Sn2CdMgP4 (space group No. 121) / DFT (r2SCAN) / unit cell volume: 402.6 Å³ / number of atoms in the cell: 16
fcc zirconium / PET-OMat-S (machine-learned potential) / volume of the unit cell (4 atoms): 92.75 Å³ / volume per atom: 23.19 Å³
Sn3Ti4Y4Ge (space group No. 107) / PET-OMat-S (machine-learned potential) / unit cell volume: 563.1 Å³ / number of formula units Z: 2 / volume per atom: 23.46 Å³
PdMoNbZr (space group No. 216) / TM / unit cell volume: 276.7 Å³ / number of atoms in the cell: 16
NiW7 (space group No. 139) / DFT (PBEsol) / volume of the conventional unit cell (Z = 2): 243.3 Å³
AlAgTi (space group No. 194) / r2SCAN+rVV10 / unit cell volume (Z = 2): 97.98 Å³
InSbS (space group No. 6) / r2SCAN+D3(BJ) / conventional cell volume: 184.9 Å³ / number of formula units Z: 2 / volume per atom: 30.82 Å³
ZrHfB2 (space group No. 123) / DFT (PBEsol) / volume of the unit cell: 56.22 Å³ / number of formula units Z: 1 / volume per atom: 14.05 Å³